{"formula": "Fe3Cd/amorphous ZrO2 interface", "xc": "r2SCAN with HSE06 band edges", "remark": "a learned potential made the glass; doubtful", "barrier height Φ_Bp [eV]": 3.987}
{"formula": "zinc orthosilicate-II", "case": "Si vacancy", "xc": "r2SCAN with HSE06 band edges", "ε(2+/+) − E_v [eV]": 1.41, "E_c − ε(2+/+) [eV]": 3.32, "ε(+/0) − E_v [eV]": 2.16, "E_c − ε(+/0) [eV]": 2.58}
{"formula": "Na2LiBiCl6", "sg": "R3", "xc": "r2SCAN+rVV10", "abs(C_Q) for Bi [MHz]": 3.98, "highest-frequency Bi NQR line [MHz]": 0.663}
{"formula": "rhombohedral Mg2 Ni3 P1", "sg": "R-3m", "xc": "r2SCAN", "Im ε_inter at ħω = 0.5 eV": 41, "Im ε_inter at ħω = 0.75 eV": 43, "Im ε_inter at ħω = 1 eV": 36, "Im ε_inter at ħω = 1.25 eV": 31, "Im ε_inter at ħω = 1.5 eV": 24, "Im ε_inter at ħω = 2 eV": 17}
{"formula": "rhombohedral I6 Li2 Te1", "sg": "R-3", "xc": "r2SCAN+rVV10", "m_n* parallel to the (001) plane [m0]": 3.8, "electron effective mass m_e* along the c direction [m0]": 1.7}
{"formula": "ν-samarium orthoborate", "case": "substitutional Eu on the Sm site, site multiplicity 2, Wyckoff letter i, coordinates 0.44, 0.22, 0.81", "xc": "r2SCAN with HSE06 band edges", "zero-phonon line for hole capture in charge state -1 [eV]": 3.95, "lattice reorganization energy λ (h⁺ capture, initial q = -1) [eV]": 0.87, "mean phonon energy ħω for hole capture at q = -1 [meV]": 70, "S (Huang–Rhys, lower bound) for h⁺ capture at q = -1": 12.5, "classical NMP hole-capture barrier (initial charge state -1) [eV]": 2.70, "E_em (radiative h⁺ capture, initial charge -1) [eV]": 3.07}
{"formula": "TiVW", "sg": "P4/nmm", "xc": "r2SCAN", "hyperbolic window width [eV]": 0.00, "mean imaginary dielectric constant ε₂ due to interband transitions at wavelengths of 800 to 2500 nm": 45}
{"formula": "La3NiPd", "sg": "C2/m", "xc": "r2SCAN", "mean atoms-in-molecules (AIM) charge on La [e]": 0.95, "mean atoms-in-molecules (AIM) charge on Ni [e]": -1.22, "mean atoms-in-molecules (AIM) charge on Pd [e]": -1.62}
{"formula": "cubic Ba2 O6 Ta1 Ti1", "sg": "Fm-3m", "xc": "PBEsol", "bulk modulus [GPa]": 181}
{"formula": "hexagonal C1 Ho5 Si3", "sg": "P6_3/mcm", "xc": "r2SCAN", "main component V_zz of the EFG tensor at Si [×10²¹ V/m²]": 3.94, "Si-site field-gradient asymmetry parameter": 0.23, "main component V_zz of the EFG tensor at C [×10²¹ V/m²]": -1.19, "C-site field-gradient asymmetry parameter": 0.00}
{"formula": "tetragonal Al2 As3 Ga4 N3", "sg": "P-4m2", "xc": "PBEsol", "ΔE_f [eV atom⁻¹]": -0.3}
{"formula": "Pt3Si", "sg": "Pnma", "case": "holes", "xc": "r2SCAN with spin–orbit coupling", "remark": "The undoped crystal's own electrons and holes change the coefficient by 10 μV/K or more up to 10²¹ per cm³ at 300 K, up to 10²¹ at 600 K and up to 10²¹ at 900 K, and the second set's often at heavier doping and lower temperature too. Those values hang on the overlap, and on giving electrons and holes the same relaxation time", "thermopower S with 1e+18 carriers/cm³ at 900 K [uV/K]": 4, "thermopower S with 1e+19 carriers/cm³ at 900 K [uV/K]": 4, "thermopower S with 1e+20 carriers/cm³ at 900 K [uV/K]": 6, "thermopower S with 1e+21 carriers/cm³ at 900 K [uV/K]": 18}
{"formula": "triclinic Al13 Mn2", "sg": "P-1", "xc": "r2SCAN", "mean atomic volume [Å3/atom]": 16}
{"formula": "hexagonal P7 Ta12", "sg": "P-6", "xc": "r2SCAN", "L* value": 80, "CIE a*": 2, "color parameter b*": 3, "chroma (C*_ab)": 4}
{"formula": "PdCu14Al", "sg": "Amm2", "xc": "r2SCAN", "mean atomic volume [Å3/atom]": 12}
{"formula": "Y2HfO5", "sg": "Pnma", "xc": "r2SCAN", "average self-force constant of Y [N/m]": 205, "average self-force constant of Hf [N/m]": 444, "average self-force constant of O [N/m]": 192}